Calculated properties

Q: What does r²SCAN+U+rVV10 give for Cu(NO₃)₂ (space group R3̄)?
A: The cell volume V (hexagonal axes, Z = 9) is 1062 Å³.

Task: estimate the r²SCAN+U result for La₂Cu₂O₅ (space group Pbam).
Answer: cell volume V 454.0 Å³ and number of formula units Z 4